Calculated properties

According to r²SCAN shifted to the HSE06 gap, Fr3NdO6Sb2 (P-3m1) (remark: 4f levels left out) has an optical absorption edge at 1 μm⁻¹ (direct transitions only) of 3.95 eV, a theoretical absorption onset energy minus bandgap of 0.07 eV, an optical absorption edge at 10 μm⁻¹ (direct transitions only) of 4.20 eV, an α at 589 nm (direct transitions only) of 0.00 per μm and a theoretical maximum power conversion efficiency of a 0.5 μm thick solar cell from direct absorption of 0.0 %.